DFT results

## RbTl2YCl6 (rubidium thallium yttrium chloride) in R3
r2SCAN+rVV10 results
formation energy from the elements: -2.03 eV atom⁻¹

## ZnIn2SnP4 in I-42m
a fit to the RPA's screening (on r2SCAN's bands) results
screening parameter μ: 1.21 Å⁻¹

## Cr5NiIr6 in Immm
DFT-r2SCAN results
total magnetic moment per atom: 0.00 Bohr magnetons per atom

## rhombohedral LaAlO3, diffusion of interstitial N, q=-1
CCSD(T) embedded in RPA+ results
remark: this method missed its lab check
migration energy for three-dimensional diffusion: 1.30 eV

## RbLiHfS3 (rubidium lithium hafnium sulfide) in Cmcm, Hf-site vacancy, under the most favorable growth conditions for the defect
r2SCAN with HSE06 band edges results
remark: further charges may be stable
energy of formation for net charge +4 with the electron chemical potential at the VBM: 1.38 eV
energy of formation for net charge +3 with the electron chemical potential at the VBM: 1.12 eV
energy of formation for net charge +2 with the electron chemical potential at the VBM: 0.90 eV
energy of formation for net charge +1 with the electron chemical potential at the VBM: 1.90 eV
energy of formation for net charge 0 with the electron chemical potential at the VBM: 2.27 eV
energy of formation for net charge -1 with the electron chemical potential at the VBM: 4.22 eV

## GdSiI in P-3m1
r2SCAN+rVV10 results
bulk modulus K: 34 GPa

## ordered MoTe1.5Se0.5 in P3m1
r2SCAN+rVV10 and r2SCAN results
elastic tensor component C11: 141 GPa
elastic tensor component C12: 34.5 GPa
elastic tensor component C13: 11.7 GPa
elastic tensor component C33: 45.3 GPa
elastic tensor component C44: 17.3 GPa
elastic tensor component C14: 0.1 GPa

## RbPdPuS3 (rubidium palladium plutonium sulfide) in P2_1/m
r2SCAN+rVV10 results
shortest Pd–S bond length: 2.35 angstrom
shortest Pu–S bond length: 2.68 angstrom
shortest Rb–S bond length: 3.37 angstrom

## delafossite YCuO2 in R-3m, electrons
r2SCAN+SOC results
(S²σ/τ)_max at T = 300 K: 12 ×10¹⁰ W/(m K² s)
(S²σ/τ)_max at T = 600 K: 37 ×10¹⁰ W/(m K² s)
(S²σ/τ)_max at T = 900 K: 66 ×10¹⁰ W/(m K² s)

## LaMgGe (lanthanum magnesium germanide) in P4/nmm
DFT-r2SCAN results
shear modulus: 42.5 GPa
Young's modulus E: 103 GPa
Poisson ratio: 0.21
crystallographic density D_x: 5.26 g cm⁻³
bulk modulus B: 59.7 GPa
universal elastic anisotropy index: 0.14

## thortveitite-type Sc2Ge2O7 in C2/m, B substituting for Ge, 1 in 6
DFT-PBEsol results
substitution energy: 0.82 eV

## Ni3AgAu2In6 intermetallic in R-3
DFT-PBEsol results
cell volume per atom: 19.3 Å³/atom

## Ca2HfS4 (calcium hafnium sulfide) in Cmmm, (010)-oriented surface, top layer HfS2, then S, from the bulk band edges
DFT-r2SCAN results
surface ionization potential (IP): 6.72 eV

## Ca2IrRhN2 in Pmmm, on the lattice of Sr2IrRhN2
DFT (LDA) results
theoretical E_g: 0.00 eV

## Fe3Al2Si (iron aluminum silicide) in P-3m1
DFT-r2SCAN results
cell volume per atom: 11.0 Å³/atom

## Zn2SnTe3 in P-3m1
DFT-r2SCAN results
DOS within ~0.2 eV of E_F: 0.155 states/eV per atom
isotropic shear modulus μ (Hill approximation): 27.00 GPa
modulus of elasticity (Hill average): 69.63 GPa
C11: 90.21 GPa
C12: 38.51 GPa
C13: 36.93 GPa